Calculated properties

Formula & Symmetry & Functional & Result \\
\hline
Ga3PAsSb & P3m1 & r2SCAN & unit cell volume (Z = 1) 143.1 Å³ \\
In$_3$Se$_4$ & R-3m & LDA & unit cell volume (hexagonal axes, 21 atoms) 507.4 Å³ \\
OsPTi & P-62m & PBEsol & unit cell volume 122.8 Å³; number of atoms in the cell 9; volume per atom 13.64 Å³ \\
zinc-blende CdS & - & HSE06+D3 & unit cell volume (Z = 4) 195.8 Å³ \\
Bi$_4$O$_{12}$Si$_3$ & I-43d & B3LYP & unit cell volume 1154 Å³; number of formula units Z 4 \\
Cu$_3$Li & Pm-3m & r2SCAN & unit cell volume (Z = 1) 46.36 Å³ \\
BiCr$_3$Na$_2$O$_8$ & R-3m & PBE+U & unit cell volume (hexagonal axes, Z = 3) 531.7 Å³; volume per atom 12.66 Å³ \\
Ga$_3$LaZn & I4mm & r2SCAN & unit cell volume (10 atoms) 198.5 Å³; volume per atom 19.85 Å³ \\
C15 Laves phase BaPd$_2$ & - & PBE & unit cell volume (24 atoms) 534.1 Å³ \\
Ti6CSb & R-3 & optB88-vdW & unit cell volume (hexagonal axes, 24 atoms) 390.6 Å³ \\
CuO$_8$ScW$_2$ & P2 & PBEsol & unit cell volume (12 atoms) 135.2 Å³ \\
As$_2$Ba & P6/mmm & PET-MAD-S 1.6 (machine-learned potential) & unit cell volume 85.88 Å³; number of atoms in the cell 3 \\
Au2Ag & Immm & optB88-vdW & unit cell volume (Z = 2) 109.5 Å³ \\
ScSi$_2$ & P2$_1$/m & PET-OMAD-S (machine-learned potential) & unit cell volume 97.45 Å³; number of atoms in the cell 6 \\
wurtzite MnO & P63mc & PBE & unit cell volume (4 atoms) 51.00 Å³ \\
BiCo$_4$In$_4$Sb$_3$ & P-43m & r2SCAN & unit cell volume (12 atoms) 237.4 Å³ \\
GeHfO$_6$Sr$_2$ & Fm-3m & r2SCAN & unit cell volume (40 atoms) 491.8 Å³; volume per atom 12.29 Å³ \\
RbSbSe$_2$ & P-1 & r²SCAN+rVV10 & unit cell volume (16 atoms) 521.8 Å³ \\
Fe$_2$NiPt & Pmmm & PET-OMat-S (machine-learned potential) & unit cell volume 50.66 Å³; number of formula units Z 1; volume per atom 12.66 Å³ \\
Li2Ca6NiCu3As6 & P-62m & BEEF-vdW & unit cell volume (Z = 1) 374.0 Å³ \\
CoFe & R-3m & EAM (force field) & unit cell volume (hexagonal axes) 67.74 Å³; number of formula units Z 3 \\
Th2PoTe & Fm-3m & r²SCAN+rVV10 & unit cell volume (16 atoms) 470.4 Å³ \\
F$_6$GeHgRb & P-1 & HSE06 & unit cell volume (Z = 2) 373.7 Å³ \\
Cd$_3$Cl$_3$Sb & Pm-3m & PET-OMat-S (machine-learned potential) & unit cell volume 191.4 Å³; number of formula units Z 1 \\
Ag$_2$Cd & R-3m & PBEsol & unit cell volume (hexagonal axes) 158.6 Å³; number of atoms in the cell 9 \\
Cl$_6$CsK$_2$Rh & Pmmn & r²SCAN+rVV10 & unit cell volume 660.4 Å³; number of formula units Z 2 \\
S$_2$Ta & Pa-3 & r2SCAN & unit cell volume 222.6 Å³; number of formula units Z 4 \\
Ba$_3$NP & Pm-3m & r²SCAN+rVV10 & unit cell volume (Z = 1) 153.2 Å³ \\
HfS$_3$TeZr & P3m1 & r²SCAN+rVV10 & unit cell volume 149.5 Å³; number of formula units Z 1 \\
Cs3Ag2PdBr9 & P-3m1 & r²SCAN+rVV10 & unit cell volume (15 atoms) 455.7 Å³; volume per atom 30.38 Å³ \\
CSi$_7$ & R3 & PBEsol & unit cell volume (hexagonal axes, 24 atoms) 373.4 Å³; volume per atom 15.56 Å³ \\
AlGaP$_2$ & P3m1 & PBEsol+D3(BJ) & unit cell volume 79.04 Å³; number of formula units Z 1; volume per atom 19.76 Å³ \\